* tetragonal CuPN2(100) contacted by hexagonal Hf2S(0001): r2SCAN+rVV10 with HSE06 band edges (remark: this method failed a lab check: a barrier's change between two metals on one substrate) electron barrier 1.59 eV, hole barrier 1.70 eV
* I4/mcm CuAl2(110) on P42/mnm TiO2(100): r2SCAN+rVV10 with HSE06 band edges (remark: this method failed a lab check: a barrier's change between two metals on one substrate) electron barrier 0.437 eV, hole barrier 2.94 eV
* ScRbGeCl6 (P312): r2SCAN volume 31.5 Å³/atom
* ScZrSi (P4/nmm), (100) surface, 12.0 Å film: PBEsol computed band gap 0.00 eV
* RbBeTiTe3 (P21/m): r2SCAN+rVV10 nearest neighbours (Be–Te) 2.43 Å, nearest neighbours (Ti–Te) 2.74 Å, nearest neighbours (Rb–Te) 3.62 Å
* RuAl2Sn4 (C2): r2SCAN density 5.74 g/cm³, energy above competing phases 45 meV/atom, cohesive energy 4.07 eV/atom, states at Fermi level 0.11 per eV per atom
* Mg2ZnCdO4 (I-4): LDA electron effective mass 0.24 m_e
* Mg4TeSe2S (P-4m2), V_Se center: r2SCAN+rVV10 with HSE06 band edges (remark: further charges may be stable) zero phonon line (electron capture at charge +2) 1.60 eV, relaxation energy (electron capture at charge +2) 1.16 eV, mean phonon energy (electron capture at charge +2) 17 meV, lower bound on the Huang Rhys factor (electron capture at charge +2) 68.9, classical barrier to nonradiative capture (electron capture at charge +2) 0.04 eV
* MoLaO4Cl (Pc): HSE06 computed band gap 4.14 eV
* MgRh3S6O24 (R3): r2SCAN elastic constant (C11) 108 GPa, elastic constant (C12) 30.1 GPa, elastic constant (C13) 49.2 GPa, elastic constant (C33) 107 GPa, elastic constant (C44) 50.5 GPa, elastic constant (C14) -6.9 GPa
* La4InSnN (Cmcm): r2SCAN colour CIELAB (L*) 71, colour CIELAB (a*) 1, colour CIELAB (b*) 3, colour CIELAB (C*) 3
* In3ScTl4S8 (Cc): r2SCAN magnetic moment 0.00 μB/atom
* C6H6CdN4O4 (P-1): r2SCAN+rVV10 shifted to the HSE06 gap refractive index at 589 nm (at 18° from a) 1.67, refractive index at 589 nm (at 35° from b) 1.83, refractive index at 589 nm (at 32° from c) 2.15
* PtP2S6 (C2), Cl_S center, multiplicity 4, Wyckoff letter c, fractional position 0.24, -0.0, 0.76: HSE06 transition level above valence band (+1/0) 0.61 eV, transition level below conduction band (+1/0) 1.30 eV, transition level above valence band (0/-1) 1.75 eV, transition level below conduction band (0/-1) 0.16 eV
* Al6Rh4ReMn (I4/mmm): PBEsol formation energy -0.77 eV/atom
* In4Rh2LaBa (Amm2): r2SCAN mean Bader basin volume (Ba) 25.3 Å³, mean Bader basin volume (La) 24.2 Å³, mean Bader basin volume (Rh) 23.4 Å³, mean Bader basin volume (In) 24.6 Å³